{"compound": "SmYNCl3", "space_group": "C2/m", "method": "r2SCAN meta-GGA", "nearest neighbours (Y–N) [Å]": 2.23, "nearest neighbours (Sm–N) [Å]": 2.35, "nearest neighbours (Y–Cl) [Å]": 2.75, "nearest neighbours (Sm–Cl) [Å]": 2.82}
{"compound": "La2ZnIn", "space_group": "Pmm2", "method": "r2SCAN meta-GGA", "nearest neighbours (Zn–In) [Å]": 3.26, "nearest neighbours (La–In) [Å]": 3.29, "nearest neighbours (La–Zn) [Å]": 3.30}
{"compound": "FePd2", "space_group": "Immm", "method": "r2SCAN meta-GGA", "nearest neighbours (Fe–Pd) [Å]": 2.64}
{"compound": "Ca2IrH5", "space_group": "I4mm", "method": "r2SCAN meta-GGA", "nearest neighbours (Ir–H) [Å]": 1.67, "nearest neighbours (Ca–H) [Å]": 2.52}